First-principles data

When the magnesium nickel chromium oxide Mg₆NiCrO₈ (space group P4/mmm) is calculated with r2SCAN+U, the mean Bader effective charge QB of Mg is 1.75 e, the mean Bader effective charge QB of Ni is 1.19 e, the mean Bader effective charge QB of Cr is 1.46 e and the mean Bader effective charge QB of O is -1.64 e.

When the Ca-Mg-In compound Ca₂Mg₁₂In₇ (space group P3̄) is calculated with r2SCAN, the mean Bader effective charge QB of Ca is 1.32 e, the mean Bader effective charge QB of Mg is 1.37 e and the mean Bader effective charge QB of In is -2.73 e.